DFT results

According to r²SCAN+rVV10, monoclinic Tl2HgTeSe in P2_1/m has a principal component of the electric field gradient at the tellurium site of 16.8 ×10²¹ V/m², an asymmetry parameter η of the Te EFG tensor of 0.94, a principal component of the electric field gradient at the selenium site of 18.1 ×10²¹ V/m² and an asymmetry parameter η of the Se EFG tensor of 0.38.